First-principles data

- BaYMn4P4 (space group P4/mmm), at 4.5 GPa: PBEsol DOS near EF (about ±0.2 eV) 0.746 states/eV per atom, DOS spin polarization near EF -29.15 %, largest atomic spin magnetic moment 1.322 Bohr magnetons, magnetocrystalline anisotropy energy (MAE, easy axis positive) 0.087 meV/atom, magnetocrystalline anisotropy constant K (K > 0 for an easy axis) 0.913 MJ/m³, orbital moment of the most magnetic element 0.013 Bohr magnetons